According to r2SCAN meta-GGA, lithium orthotantalate [Pmn2_1, No. 31] has a unit cell volume (Z = 2) of 178.7 Å³.
According to rev-vdW-DF2, YOsGe3 [I4mm, No. 107] has a conventional cell volume (10 atoms) of 197.9 Å³ and a volume per atom of 19.79 Å³.